DFT results

compound  symmetry  case  method  result
YScIr  Pnma, orthorhombic  -  r2SCAN  plasma energy ħω_p 2.06 eV; rms Fermi velocity ⟨v_F²⟩^(1/2) 2.20 ×10⁵ m/s; ρ0 × λ 28.7 ×10⁻¹⁶ Ω m²; minimum plasma frequency 1.83 eV; max. plasma freq. 2.25 eV; product of bulk resistivity and mean free path (ρ0λ) along the optimal axis 25.0 ×10⁻¹⁶ Ω m²
SrBi2S4  R-3m  on the lattice of CaBi2S4  rev-vdW-DF2  elastic stiffness c33 64.19 GPa; elastic stiffness c44 35.34 GPa; Hill-averaged Poisson ratio 0.271
SiH3F  P21/c  -  HSE06+D3  mean atomic volume 13.6 A^3/atom
AgBiOF2  Cmcm, orthorhombic  -  r2SCAN  electron polaron coupling constant α 2.68; polaronic binding energy of a conduction electron 116 meV; polaronic electron mass 1.0 m_0; average ħω_LO 42 meV
CaPt2InSn  P21/m  -  r2SCAN  ε2^inter(3 eV) 7.2; ε2^inter(5 eV) 5.7
Rh6Sn3B2Bi2  P-62m, hexagonal  -  r2SCAN  EFG Vzz (Rh) -2.63 ×10²¹ V/m²; EFG asymmetry parameter η at the Rh site 0.70; EFG Vzz (Sn) -16.6 ×10²¹ V/m²; EFG asymmetry parameter η at the Sn site 0.93; EFG Vzz (Bi) 37.7 ×10²¹ V/m²; EFG asymmetry parameter η at the Bi site 0.00
ordered Ba0.125Sr0.875TiO3  Pm-3m, cubic  -  r2SCAN  elastic stiffness constant C11 346 GPa; elastic stiffness constant C12 109 GPa; elastic stiffness constant C44 122 GPa
SrMg14CoO16  Pmmm  -  r2SCAN+U  effective mass of electrons along the crystallographic b axis 45 m_0
La2Pt2In  P4/mbm, tetragonal  -  r2SCAN  shear elastic modulus 31 GPa; E 83 GPa
ZrAu2  P6/mmm  -  r2SCAN  ε2^inter(3 eV) 11; ε2^inter(5 eV) 8.7
Cs4H2BrCl  P2/m, monoclinic  -  HSE06  computed direct gap Eg^dir 4.12 eV; computed electronic band gap Eg with SOC included 4.07 eV
NaTcO(PO4)  C2/c, monoclinic  -  r2SCAN shifted to the HSE06 gap  refractive index n (λ → ∞) 2.11; electronic dielectric constant 4.46; real part of the complex refractive index at 589 nm 2.29; double refraction at long wavelengths 0.681; 589 nm birefringence 0.979; E_onset (direct absorption, α = 1/μm) 2.62 eV